DFT results

| Formula | Space group | System | Theory | Remark | Result | lab value |
|---|---|---|---|---|---|---|
| rhombohedral Cd3Zn2Se2Te3 | R3m, rhombohedral | - | PBEsol | - | mean atomic volume 29.2 Å³ per atom | - |
| YPd | Pnma | - | r2SCAN | metallic, and in good metals electrons carry most of the heat | electronic thermal conductivity κe at 300 K estimated using the Wiedemann-Franz law 27 W/m-K; B/G 3.20; longitudinal wave speed cL 4.17 km s⁻¹; shear sound velocity 1.96 km s⁻¹; average speed of sound 2.21 km s⁻¹; θD 234 K; minimum lattice contribution to the thermal conductivity 0.57 W/m-K | - |
| Pnma PtGe(101) on F-43m BAs(110) | - | - | r2SCAN+rVV10 | - | shortest interfacial contact distance 2.03 Å; potential step due to the interface dipole -0.344 eV | - |
| orthorhombic ZrCoP | Pnma, orthorhombic | conduction electrons | r2SCAN+SOC | The undoped crystal's own electrons and holes change the coefficient by 10 μV/K or more up to 10²⁰ per cm³ at 300 K, up to 10²¹ at 600 K and up to 10²¹ at 900 K, and the second set's often at heavier doping and lower temperature too. Those values hang on the overlap, and on giving electrons and holes the same relaxation time. r2SCAN can close a real gap. HSE06 gives these bands no gap | (PF/τ)_max (300 K) 3.3 ×10¹⁰ W/(m K² s); (PF/τ)_max (600 K) 12 ×10¹⁰ W/(m K² s); (PF/τ)_max (900 K) 14 ×10¹⁰ W/(m K² s) | - |
| tetragonal K3Na2Sr3Nb4Mo4O24 | P4/mmm, tetragonal | - | PBEsol+DMFT at 600 K | - | relative DMFT spectral weight of the magnetic ions at the poorer gap edge (taken as 0 for no gap or a gap set by a wide band) 0.00 % | - |
| cubic TiPo3O8 | Ia-3, cubic | gap: HSE06, wavelength: 589, thickness: 500 | r2SCAN with independent particles and HSE06's gap, at long wavelengths | - | static refractive index in the independent-particle approximation 2.37; static birefringence Δn (IPA) 0.000 | - |
| tetragonal TiTaO4 | I41md, tetragonal | - | r2SCAN+U | - | linear thermal expansion coefficient αa at 300 K 2.1 ppm/°C; b-axis CTE at 300 K 2.1 ppm/°C; coefficient of thermal expansion (CTE) in the c direction at 300 K 5.9 ppm/°C | - |
| cubic Rh3Sn | Pm-3m, cubic | - | SevenNet-0 (machine-learned potential) | - | polycrystalline longitudinal sound velocity 4.839 km s⁻¹; transverse acoustic velocity vT in polycrystalline form 2.116 km s⁻¹; Debye temperature from elastic constants 284.6 K | - |
| triclinic Cr4Al11 | P-1, triclinic | under uniaxial strain of +3.6% in the [100] direction | PBEsol+DMFT | - | largest screened d-shell local moment in the paramagnetic phase 1.723 μ_B; highest instantaneous on-site magnetic moment of the d electrons 2.568 μ_B | - |
| trigonal Fr3Bi2Cl9 | P-3m1, trigonal | - | r2SCAN+rVV10 | - | ΔE_hull 0.0 meV per atom; density 4.94 g cm⁻³; formation energy with SOC -1.714 eV per atom | - |
| tetragonal La2RhCu3Sb4 | P-4m2, tetragonal | - | r2SCAN | - | hyperbolic bandwidth 0.00 eV; interband ε2 averaged over 800–2500 nm 32 | - |
| monoclinic Mg5ZnO6 | C2/m, monoclinic | T = 600 K | r2SCAN | - | a-axis lattice thermal conductivity of a single 100 nm grain 6.5 W/m-K; lattice thermal conductivity along the b axis within a single 100 nm grain 5.8 W/m-K; κL ∥ c (within one 100 nm grain) 6.3 W/m-K | - |
| monoclinic AgMo2(PO4)3 | C2/c, monoclinic | - | HSE06 | - | calculated electronic band gap 1.69 eV | - |
| rhombohedral CaTi(SO4)3 | R3c, rhombohedral | - | r2SCAN | - | mean vibrational wavenumber of the Ca sublattice 228 cm^-1; mean vibrational wavenumber of the Ti sublattice 316 cm^-1; mean vibrational wavenumber of the S sublattice 684 cm^-1; mean vibrational wavenumber of the O sublattice 505 cm^-1 | - |
| monoclinic SrAgF4 | C2/m, monoclinic | - | r2SCAN and HSE06 | - | electronic dielectric constant 2.51; lattice contribution to the static dielectric constant 3.79; RI 1.58; Δn 0.214; reflectance in the transparent region below the gap 0.051; αel 7.41 Å³ per formula unit | - |
| tetragonal Al2CO | P-4m2, tetragonal | - | HSE06 | - | electronic dielectric constant 4.91; RI 2.21; Δn 0.178; reflectance in the transparent region below the gap 0.143; αel 5.99 Å³ per formula unit | Al2CO (hexagonal, P63mc): refractive index 2.11 (at 589 nm, in the basal plane) |